cubic Ni2AlSi3 [#224]
functional: r2SCAN meta-GGA
volume of the unit cell: 158.9 Å³
number of formula units Z: 2
volume per atom: 13.24 Å³

orthorhombic KCuHfS3 [#63]
functional: DFT (PBE)
unit cell volume: 524.9 Å³
number of atoms in the cell: 24

bcc Au
functional: r2SCAN meta-GGA
unit-cell volume: 35.15 Å³
number of atoms in the cell: 2

orthorhombic CuAlH4 [#65]
functional: DFT (PBE)
conventional cell volume: 100.1 Å³
number of formula units Z: 2

Tl2Hg3Cl12 [P2/m]
functional: HSE06+D3
unit cell volume (Z = 1): 477.9 Å³
volume per atom: 28.11 Å³

TcIrSi3 [Pbcn]
functional: DFT (PBEsol)
unit cell volume: 558.8 Å³
number of formula units Z: 8

Hf2ZrSiO8 [I-42m]
functional: PET-OMat-S (machine-learned potential)
volume of the unit cell: 259.3 Å³
number of atoms in the cell: 24
volume per atom: 10.80 Å³

trigonal ordered Hf0.5Ti0.5S2 [#164]
functional: optB88-vdW
volume of the unit cell: 125.0 Å³
number of atoms in the cell: 6
volume per atom: 20.84 Å³

famatinite Cu3SbS4 [I-42m]
functional: SevenNet-l3i5 (machine-learned potential)
unit-cell volume (Z = 2): 317.2 Å³

tetragonal NiCoPt6 [#99]
functional: SevenNet-l3i5 (machine-learned potential)
remark: not the ground state
conventional cell volume: 117.2 Å³
number of atoms in the cell: 8

anatase TiO2 [I41/amd]
functional: r2SCAN meta-GGA
conventional cell volume: 137.5 Å³
number of formula units Z: 4

Au2HfS3 [Cc]
functional: DFT (PBE)
unit-cell volume: 690.3 Å³
number of atoms in the cell: 24
volume per atom: 28.76 Å³

triclinic HfW3O8 [#1]
functional: DFT (PBE)
unit-cell volume: 129.1 Å³
number of atoms in the cell: 12

trigonal Y2S2Se [#164]
functional: PBE+D3(BJ)
conventional cell volume: 160.5 Å³
number of formula units Z: 1

tetragonal ZnBeTe2 [#122]
functional: r2SCAN+rVV10
unit cell volume (16 atoms): 401.1 Å³
volume per atom: 25.07 Å³

orthorhombic CdSiN2 [#33]
functional: r2SCAN meta-GGA
volume of the conventional unit cell: 189.6 Å³
number of formula units Z: 4

orthorhombic ordered Be2Hf0.25Ti0.75 [#69]
functional: r2SCAN+SOC
cell volume V: 566.4 Å³
number of atoms in the cell: 48

Ga3InSb4 [R3m]
functional: MACE-MPA-0 (machine-learned potential)
unit cell volume (hexagonal axes): 752.8 Å³
number of formula units Z: 3

tetragonal LaMn2GeSi [#107]
functional: HSE06 hybrid DFT
remark: doubtful
volume of the conventional unit cell (Z = 2): 200.9 Å³

monoclinic Ta4OTe9I4 [#15]
functional: r2SCAN+rVV10
volume of the unit cell (72 atoms): 2340 Å³

cubic Mg4TeO7 [#216]
functional: DFT (PBEsol)
conventional cell volume: 636.0 Å³
number of formula units Z: 4
volume per atom: 13.25 Å³

hexagonal SrZnOSe [#186]
functional: r2SCAN meta-GGA
unit cell volume: 165.3 Å³
number of formula units Z: 2

tetragonal CrN [#139]
functional: PET-OMat-S (machine-learned potential)
cell volume V: 35.17 Å³
number of atoms in the cell: 4

Ti6Al2C [P4/mmm]
functional: optPBE-vdW
conventional cell volume: 140.5 Å³
number of atoms in the cell: 9
volume per atom: 15.61 Å³